Computed values

Compound; Symmetry; Theory; Result
Hg2Mg2STe3; R3m; PBEsol; "conventional cell volume (hexagonal axes) 753.7 Å³; number of formula units Z 3; volume per atom 31.41 Å³"
Zn3Mn; P4/mmm; LDA; "volume of the conventional unit cell 50.59 Å³; number of atoms in the cell 4"
CoSe2; C2/m; PET-MAD-S 1.6 (machine-learned potential); "unit cell volume (Z = 6) 310.2 Å³; volume per atom 17.24 Å³"
Al2Rh2Si; P-3m1; HSE06; "unit cell volume 73.23 Å³; number of formula units Z 1; volume per atom 14.65 Å³"
CuPt-type In0.5Ga0.5As; -; PBE; "unit cell volume (hexagonal axes) 323.7 Å³; number of atoms in the cell 12"
Li2CuFeO4; I-4m2; r2SCAN; "volume of the unit cell 138.1 Å³; number of formula units Z 2"
Zn3Si2P4Te; C2; r2SCANh; "conventional cell volume (60 atoms) 1225 Å³; volume per atom 20.42 Å³"
YRh3Si2; Imma; r2SCAN; "volume of the conventional unit cell (Z = 4) 377.0 Å³; volume per atom 15.71 Å³"
NiCs2P2; Cmcm; r2SCAN; conventional cell volume (Z = 4) 602.6 Å³
Tc2RbCsO8; R-3m; r2SCAN; "conventional cell volume (hexagonal axes) 711.7 Å³; number of atoms in the cell 36"
TiCa4Ba2O8; I4/mmm; r2SCAN; "volume of the unit cell 494.1 Å³; number of formula units Z 2; volume per atom 16.47 Å³"
Zr2O3I2; C2/m; r2SCAN; "unit cell volume (Z = 4) 579.9 Å³; volume per atom 20.71 Å³"
Ta2Tl2SiBAsO12; P212121; r2SCAN; volume of the conventional unit cell (Z = 4) 1021 Å³
Ca3SSe2; P-6m2; PET-OMat-S (machine-learned potential); "volume of the conventional unit cell 154.1 Å³; number of formula units Z 1; volume per atom 25.68 Å³"
Ir2Pt; Cmcm; r2SCAN+rVV10; "cell volume (Z = 4) 173.0 Å³; volume per atom 14.41 Å³"
PdPt3GeSi3; Pm; SevenNet-l3i5 (machine-learned potential); "cell volume 125.9 Å³; number of atoms in the cell 8"
Mg5Li2S6; P42/nmc; r2SCAN; unit-cell volume (26 atoms) 546.5 Å³
ZnCuY2As2O2; P-4m2; r2SCAN; "volume of the unit cell 134.5 Å³; number of atoms in the cell 8"
Zn2CdMgS4; I-42m; r2SCAN; "unit cell volume 346.9 Å³; number of formula units Z 2"
chalcopyrite InCuSe2; I-42d; HSEsol; cell volume (Z = 4) 383.2 Å³
InMgGd; P-62m; r2SCAN+rVV10; "unit cell volume 230.6 Å³; number of formula units Z 3"
spinel V2MnO4; -; r2SCAN+rVV10; "unit cell volume 602.0 Å³; number of formula units Z 8; volume per atom 10.75 Å³"
orthorhombic ZnGeN2; -; PBEsol; conventional cell volume (Z = 4) 181.2 Å³
Sn3MgO4; Pmm2; r2SCAN+rVV10; unit cell volume (8 atoms) 136.5 Å³